First-principles data

At the r2SCAN+rVV10 level, Ag2 Ba1 Br8 Os1 (#2) shows a cell volume V of 344.3 Å³ and a number of formula units Z of 1.
At the r2SCAN level, Nb2PtGa3 (P63/mmc) shows a cell volume of 185.9 Å³ and a number of atoms in the cell of 12.